HoNi4Sb2 (P42/mnm), (210)-oriented surface
functional: RPBE
RPBE-calculated hydrogen adsorption energy ΔE_H*: -0.47 eV
CH3 adsorption energy using the revised PBE functional of Hammer, Hansen and Nørskov: 0.54 eV
RPBE adsorption energy difference ΔE_H − ΔE_CH3: -1.02 eV